First-principles data

We ran r2SCAN on LiCuO2 (C2/m) and found that its average discharge voltage to a 1.5 V cutoff vs. Li metal is 2.26 V, its Li storage capacity down to 1.5 V is 785 mAh/g, its ΔV/V0 after Li uptake to a lower cutoff of 1.5 V is 59 % and its capacity fraction attributable to Cu if fully reduced is 100 %.